Computed values

Calculations on HfSi5CGe5 in P3m1 with DFT-r2SCAN yield a conventional cell volume (Z = 1) of 244.8 Å³. With DFT-r2SCAN, we obtain for YTaNb$_2$O$_6$ in Amm2, No. 38 a unit-cell volume (Z = 2) of 255.4 Å³. Calculations on Ag2HgIBr3 in Cm with r²SCAN+rVV10 yield a unit cell volume (Z = 2) of 394.5 Å³. Calculations on Sb$_4$Se$_5$S in Pmn2$_1$, No. 31 with MACE-MPA-0+D3(BJ) (machine-learned potential) yield a unit cell volume (20 atoms) of 539.7 Å³. Calculations on PtGaTaTe$_5$ in P2$_1$/m, No. 11 with r²SCAN+rVV10 yield a unit cell volume (Z = 8) of 1761 Å³. Calculations on MgHfAg4 in Cmmm with HSE03 yield a volume of the conventional unit cell (12 atoms) of 219.4 Å³. With DFT-HSE06, we obtain for Cr3IrN in Pm-3m a cell volume of 53.01 Å³ and a number of atoms in the cell of 5. With MACE-MPA-0 (machine-learned potential), we obtain for antiperovskite Er$_3$InN a conventional cell volume (Z = 1) of 108.7 Å³ and a volume per atom of 21.74 Å³. Calculations on α-Sr$_2$CrO$_4$ in I4/mmm, No. 139 with PET-OMat-S (machine-learned potential) yield a cell volume of 188.3 Å³, a number of formula units Z of 2 and a volume per atom of 13.45 Å³. With DFT-PBEsol, we obtain for Ba$_2$HgCdO$_4$ in P4/mmm, No. 123 a volume of the conventional unit cell of 163.7 Å³, a number of formula units Z of 1 and a volume per atom of 20.46 Å³. With MACE-MPA-0 (machine-learned potential), we obtain for PtCu2 in P-62m a volume of the unit cell (9 atoms) of 123.2 Å³ and a volume per atom of 13.69 Å³. With DFT (LDA), we obtain for VN in I4$_1$md, No. 109 a conventional cell volume (Z = 4) of 65.72 Å³. With DFT-r2SCAN, we obtain for BeSiP$_2$ in Pna2$_1$, No. 33 a cell volume (16 atoms) of 267.2 Å³. With r²SCAN+rVV10, we obtain for Rb$_2$Mn$_3$S$_4$ in Ibam, No. 72 a unit cell volume of 864.7 Å³ and a number of formula units Z of 4. Calculations on AlBSb$_2$ in P$\bar{4}$m2, No. 115 with rMS-RPBEl yield a cell volume V (8 atoms) of 191.1 Å³. With r²SCAN+rVV10, we obtain for VBO4 in I-4 a unit cell volume (12 atoms) of 159.2 Å³ and a volume per atom of 13.27 Å³. With DFT-r2SCAN, we obtain for MoO$_2$F$_2$ in R3c, No. 161 a unit cell volume (hexagonal axes) of 1389 Å³, a number of atoms in the cell of 90 and a volume per atom of 15.43 Å³. Calculations on GeGa$_2$S$_4$ in I$\bar{4}$m2, No. 119 with DFT-r2SCAN yield a cell volume (Z = 2) of 263.1 Å³. Calculations on RbScTe$_2$ in R$\bar{3}$m, No. 166 with DFT (LDA) yield a cell volume (hexagonal axes, Z = 3) of 377.2 Å³. With DFT-r2SCAN, we obtain for Ir$_3$O$_5$ in Pm, No. 6 a conventional cell volume (80 atoms) of 876.0 Å³. Calculations on MnFe$_6$Ni in Pmm2, No. 25 with DFT-PBEsol yield a volume of the unit cell of 87.05 Å³ and a number of atoms in the cell of 8. With AM05, we obtain for zinc-blende AlAs a conventional cell volume of 184.1 Å³ and a number of formula units Z of 4. Calculations on Ba3SiSe in Imma with DFT-PBEsol yield a volume of the conventional unit cell (20 atoms) of 831.2 Å³ and a volume per atom of 41.56 Å³. With DFT-r2SCAN, we obtain for La3BiSe6 in Cmc21 a unit cell volume of 1245 Å³, a number of atoms in the cell of 40 and a volume per atom of 31.12 Å³. Calculations on PdAuO$_2$ in C2/m, No. 12 with DFT-r2SCAN yield a cell volume (Z = 4) of 221.9 Å³ and a volume per atom of 13.87 Å³. Calculations on SC16 GaAs in Pa-3 with PET-MAD-S 1.6 (machine-learned potential) yield a conventional cell volume of 338.1 Å³, a number of atoms in the cell of 16 and a volume per atom of 21.13 Å³. With HSEsol, we obtain for Ca$_3$BN$_3$ in P4/mmm, No. 123 a cell volume V (7 atoms) of 99.87 Å³. Calculations on TaTiW2 in Pm-3m with DFT-PBEsol yield a unit cell volume (Z = 4) of 257.0 Å³. With DFT-PBEsol, we obtain for AuCu$_4$In$_3$ in P$\bar{6}$m2, No. 187 a volume of the conventional unit cell (Z = 1) of 136.9 Å³. Calculations on Y8ThC2N4F6 in Cm with DFT-r2SCAN yield a volume of the unit cell (Z = 2) of 621.6 Å³. With r²SCAN+D3(BJ), we obtain for GaB5N6 in P-62m a unit cell volume (12 atoms) of 114.8 Å³. Calculations on In$_2$Ga$_5$P$_7$ in R3m, No. 160 with DFT-r2SCAN yield a conventional cell volume (hexagonal axes, 42 atoms) of 914.9 Å³.